According to r2SCAN+rVV10, monoclinic magnesium ruthenium antimonide (MgRu<sub>3</sub>Sb<sub>3</sub>) (Cm) has a unit-cell volume of 2769 Å³ and a number of atoms in the cell of 154.
According to r2SCAN+rVV10, tetragonal Al<sub>3</sub>B<sub>2</sub>As<sub>5</sub> (I-4m2) has a conventional cell volume of 376.9 Å³, a number of formula units Z of 2 and a volume per atom of 18.84 Å³.
At the DFT (r2SCAN) level, orthorhombic BaSrSF<sub>2</sub> (Amm2) shows a conventional cell volume of 231.3 Å³ and a number of atoms in the cell of 10.
According to DFT (PBEsol), orthorhombic Zr<sub>3</sub>CP (Cmcm) has a volume of the unit cell of 322.7 Å³ and a number of atoms in the cell of 20.
According to BLYP, ilmenite NiTiO<sub>3</sub> (R-3) has a volume of the conventional unit cell (hexagonal axes) of 317.1 Å³ and a number of atoms in the cell of 30.
At the SevenNet-0 (machine-learned potential) level, orthorhombic strontium titanium hafnium oxide (SrTi<sub>2</sub>HfO<sub>6</sub>) (Imm2) shows a unit cell volume of 239.5 Å³ and a number of atoms in the cell of 20.
According to PET-OMAD-S (machine-learned potential), MgCd2S3 (P3m1) has a conventional cell volume of 144.0 Å³ and a number of formula units Z of 1.
At the DFT (r2SCAN) level, tetragonal intermetallic MoRuCuAl<sub>6</sub> (I4mm) shows a unit cell volume of 304.7 Å³, a number of formula units Z of 2 and a volume per atom of 16.93 Å³.
At the DFT (PBE) level, hexagonal CsMgCl<sub>3</sub> shows a cell volume of 301.6 Å³, a number of formula units Z of 2 and a volume per atom of 30.16 Å³.
According to SevenNet-0 (machine-learned potential), TaAs (I41md) has a volume of the unit cell (8 atoms) of 141.5 Å³.
According to DFT (r2SCAN), monoclinic cesium copper hafnium telluride (CsCuHfTe<sub>3</sub>) (P2<sub>1</sub>/m) has a cell volume V of 405.7 Å³ and a number of formula units Z of 2.
According to DFT (r2SCAN), orthorhombic Na<sub>2</sub>ThOs<sub>4</sub>Si<sub>2</sub>P<sub>2</sub> (Immm) has a volume of the conventional unit cell (Z = 2) of 358.4 Å³.
According to DFT (r2SCAN), Hf2MoIn (P4/mmm) has a unit-cell volume of 79.84 Å³, a number of atoms in the cell of 4 and a volume per atom of 19.96 Å³.
At the revTPSS level, goslarite (ZnSO<sub>4</sub>·7H<sub>2</sub>O) shows a unit-cell volume (108 atoms) of 999.0 Å³ and a volume per atom of 9.250 Å³.
According to DFT (PBE), Dy2Fe3Pd9P7 (Pm) has a volume of the unit cell of 320.0 Å³, a number of atoms in the cell of 21 and a volume per atom of 15.24 Å³.
At the Stillinger-Weber (force field) level, monoclinic CdZnSSe (Pm) shows a unit cell volume of 189.2 Å³, a number of formula units Z of 2 and a volume per atom of 23.65 Å³.
According to AM05, B20 RuSi has a unit cell volume (8 atoms) of 102.9 Å³.
According to r2SCAN+D3(BJ), triclinic C<sub>16</sub>H<sub>24</sub>B<sub>2</sub>P<sub>2</sub> (P-1) has a unit cell volume (44 atoms) of 407.8 Å³ and a volume per atom of 9.269 Å³.
According to DFT (r2SCAN), Ti<sub>2</sub>TlC MAX phase has a unit-cell volume of 122.2 Å³, a number of atoms in the cell of 8 and a volume per atom of 15.27 Å³.
According to r2SCAN+U, triclinic lithium nickel molybdenum oxide (Li<sub>3</sub>NiMoO<sub>5</sub>) (P-1) has a unit cell volume of 181.8 Å³, a number of formula units Z of 2 and a volume per atom of 9.090 Å³.
At the vdW-DF3-opt2 level, monoclinic Rb<sub>2</sub>In<sub>2</sub>As<sub>2</sub>O (C2/m) shows a cell volume V of 382.3 Å³ and a number of atoms in the cell of 14.
According to DFT (PBEsol), monoclinic Al<sub>3</sub>In<sub>3</sub>SbAs<sub>5</sub> (Cm) has a unit cell volume (Z = 2) of 644.6 Å³.
At the DFT (r2SCAN) level, orthorhombic potassium vanadium oxide (KVO<sub>3</sub>) (Pbcm) shows a volume of the unit cell (Z = 4) of 313.0 Å³.
According to DFT (r2SCAN), tetragonal strontium ruthenium niobium oxide (Sr<sub>2</sub>RuNbO<sub>6</sub>) (P4/mbm) has a unit cell volume (20 atoms) of 252.0 Å³.